Co₂FeNi (P4mm, tetragonal) by PET-OMat-S (machine-learned potential) => formation energy per atom -0.01 eV atom⁻¹
AgMo₂Pt (Pmm2, orthorhombic) by PBEsol (remark: doubtful: it includes the strain energy of another functional's geometry) => formation energy per atom 0.10 eV atom⁻¹
MoReCl7 (P2/c) by r2SCAN+U+rVV10 => formation energy per atom -1.02 eV atom⁻¹
NaCuNiF6 (P42nm) by r2SCAN+U => formation energy per atom -2.21 eV atom⁻¹
Y2TeO6 (P321) by HSE06 => formation energy per atom -2.64 eV atom⁻¹
B₂MgPu₂ (P3̄m1, trigonal) by PBE => formation energy per atom -0.25 eV atom⁻¹
Br₃CaK (Cmcm, orthorhombic) by r2SCAN+rVV10 => formation energy per atom -2.21 eV atom⁻¹
N₃ThV (Pm3̄m, cubic) by r2SCAN => formation energy per atom -1.39 eV atom⁻¹
BiLuMoO₆ (Pca2₁, orthorhombic) by r2SCAN => formation energy per atom -2.44 eV atom⁻¹
Cl₃PdTl (Cmcm, orthorhombic) by HSE06 => formation energy per atom -0.77 eV atom⁻¹
SmTbMn2O6 (P21/m) by r2SCAN+U+rVV10 => formation energy per atom -3.05 eV atom⁻¹
Si3Br2Cl5 (P-1) by r2SCAN+D4 => formation energy per atom -0.96 eV atom⁻¹
LuTaN2 (P-6m2) by r2SCAN => formation energy per atom -1.65 eV atom⁻¹
As₄Ho₃Sc (Pm3̄m, cubic) by r2SCAN => formation energy per atom -1.73 eV atom⁻¹
EuO₄Pa (I4₁/amd, tetragonal) by r2SCAN => formation energy per atom -3.74 eV atom⁻¹
Fe₃Pd₂ (I4/mmm, tetragonal) by PET-OMat-S (machine-learned potential) => formation energy per atom -0.04 eV atom⁻¹
BiPo₃Sc (C2/m, monoclinic) by r2SCAN => formation energy per atom -0.61 eV atom⁻¹
SSeTc (F4̄3m, cubic) by r2SCAN => formation energy per atom -0.68 eV atom⁻¹
3C-AlN by HSE06 => formation energy per atom -1.49 eV atom⁻¹ [lab value: AlN (hexagonal, P63mc): formation enthalpy -318 kJ/mol, or -1.648 eV/atom (298 K)]
Ca3GeAs (Pm-3m) by PET-OMat-S (machine-learned potential) => formation energy per atom -0.52 eV atom⁻¹
Cr₃NPt (P4̄m2, tetragonal) by r2SCAN => formation energy per atom -0.52 eV atom⁻¹
Lu3Ir (Pnma) by r2SCAN => formation energy per atom -0.66 eV atom⁻¹
Ba₃Bi₂HK (Imm2, orthorhombic) by r2SCAN => formation energy per atom -0.97 eV atom⁻¹
AuLuTe₂ (R3̄m, rhombohedral) by r2SCAN+rVV10 => formation energy per atom -0.73 eV atom⁻¹
RbSrAu2Sb2 (P-3m1) by r2SCAN+rVV10 => formation energy per atom -0.73 eV atom⁻¹
WSbO5F (Imma) by r2SCAN => formation energy per atom -1.89 eV atom⁻¹
Fe₃K₂O₁₀U₂ (P1, triclinic) by r2SCAN+U => formation energy per atom -2.44 eV atom⁻¹
InN₂Sc (R3m, rhombohedral) by PBE => formation energy per atom -0.75 eV atom⁻¹
CdHfBr6 (R3) by PBE+D3(BJ) => formation energy per atom -1.42 eV atom⁻¹
SnGeS2 (P21/m) by rev-vdW-DF2 => formation energy per atom -0.41 eV atom⁻¹
Ni4CrCl10 (P-1) by r2SCAN+U+rVV10 => formation energy per atom -1.09 eV atom⁻¹
K2SrBr4 (I-42d) by HSEsol => formation energy per atom -2.07 eV atom⁻¹